{"formula": "pseudobrookite-type Al2TiO5", "xc": "GGA-PBEsol", "cell volume V (Z = 4) [Å³]": 325.2}
{"formula": "Ca2BiI", "sg": "P6_3/mmc", "xc": "r2SCAN+rVV10", "cell volume V (Z = 2) [Å³]": 282.0}
{"formula": "HfTaPd2Si4", "sg": "Pm", "xc": "r²SCAN", "cell volume V [Å³]": 126.9, "number of atoms in the cell": 8}
{"formula": "CuPN2", "sg": "I-42d", "xc": "PET-OMat-S+D3(BJ) (machine-learned potential)", "cell volume V [Å³]": 151.9, "number of formula units Z": 4}
{"formula": "delafossite CuRhO2", "sg": "R-3m", "xc": "PET-OMAD-S (machine-learned potential)", "cell volume V (hexagonal axes) [Å³]": 138.1, "number of atoms in the cell": 12, "volume per atom [Å³]": 11.51}
{"formula": "Hf3ZrO8", "sg": "I-42m", "xc": "r²SCAN", "cell volume V [Å³]": 267.6, "number of formula units Z": 2, "volume per atom [Å³]": 11.15}
{"formula": "NaAg3Li4S4", "sg": "P-43m", "xc": "GGA-PBE", "cell volume V (12 atoms) [Å³]": 222.3}
{"formula": "Y5Pt3", "sg": "P6_3/mcm", "xc": "r²SCAN", "cell volume V (Z = 2) [Å³]": 382.6, "volume per atom [Å³]": 23.91}
{"formula": "AcNiIrInGa", "sg": "P4/nmm", "xc": "r²SCAN", "cell volume V [Å³]": 203.0, "number of atoms in the cell": 10, "volume per atom [Å³]": 20.30}
{"formula": "NiCu", "sg": "Cmmm", "xc": "EAM (force field)", "cell volume V (4 atoms) [Å³]": 46.21}
{"formula": "wurtzite BeTe", "xc": "SCAN+rVV10", "cell volume V [Å³]": 89.28, "number of atoms in the cell": 4}
{"formula": "Rb2NiI6", "sg": "Fm-3m", "xc": "r2SCAN+rVV10", "cell volume V [Å³]": 1320, "number of atoms in the cell": 36}
{"formula": "HgCd7Te8", "sg": "F-43m", "xc": "r2SCAN+rVV10", "cell volume V [Å³]": 2216, "number of formula units Z": 4}
{"formula": "Sc2Mg", "sg": "Cmcm", "xc": "PET-OMat-S (machine-learned potential)", "cell volume V (12 atoms) [Å³]": 286.2}
{"formula": "BaY2MnO5", "sg": "Immm", "xc": "SevenNet-0 (machine-learned potential)", "cell volume V [Å³]": 265.3, "number of atoms in the cell": 18}
{"formula": "CaRh2O4", "sg": "Pnma", "xc": "r2SCAN+rVV10", "cell volume V (28 atoms) [Å³]": 300.2}
{"formula": "bcc W", "xc": "GGA-PBE", "cell volume V [Å³]": 32.20, "number of atoms in the cell": 2}
{"formula": "FeCoNi", "sg": "P2/m", "xc": "MACE-MPA-0 (machine-learned potential)", "cell volume V (6 atoms) [Å³]": 68.39}
{"formula": "CuGeP2", "sg": "Ama2", "xc": "SevenNet-0 (machine-learned potential)", "cell volume V (Z = 8) [Å³]": 616.3}
{"formula": "In5Al2As3Sb4", "sg": "R3m", "xc": "r²SCAN", "cell volume V (hexagonal axes) [Å³]": 1285, "number of atoms in the cell": 42}
{"formula": "HfTiO4", "sg": "P21", "xc": "MACE-MPA-0 (machine-learned potential)", "cell volume V (12 atoms) [Å³]": 129.8, "volume per atom [Å³]": 10.81}
{"formula": "orthorhombic SnCl2", "xc": "r2SCAN+rVV10", "cell volume V [Å³]": 346.2, "number of atoms in the cell": 12}
{"formula": "Cd5HgS3Se3", "sg": "P3m1", "xc": "Stillinger-Weber (force field)", "cell volume V (12 atoms) [Å³]": 315.3, "volume per atom [Å³]": 26.28}
{"formula": "EuCd2As2", "sg": "P-3m1", "xc": "r²SCAN", "cell volume V [Å³]": 125.5, "number of atoms in the cell": 5}